DFT results

Crystal	Space group	Method	Result
Y$_{7}$FeI$_{12}$	#148	r2SCAN+rVV10	conduction-band density-of-states effective mass 2.8 m₀; CB effective density of states at 300 K 1.1e+20 cm⁻³; energy distance to the next-lowest conduction band with the same spin orientation 0.01 eV; energy distance to the bottom of the conduction band of opposite spin 0.05 eV; effective mass (holes) 2.1 m₀; valence-band density-of-states effective mass 2.4 m₀
C$_{13}$H$_{15}$O$_{4}$P	#4	r2SCAN+rVV10	conduction-band density-of-states effective mass 4.5 m₀; CB effective density of states at 300 K 2.4e+20 cm⁻³; ΔE to next CB 0.12 eV; effective mass (holes) 12 m₀; valence-band density-of-states effective mass 8.2 m₀; effective density of states at the valence band edge at 300 K 5.9e+20 cm⁻³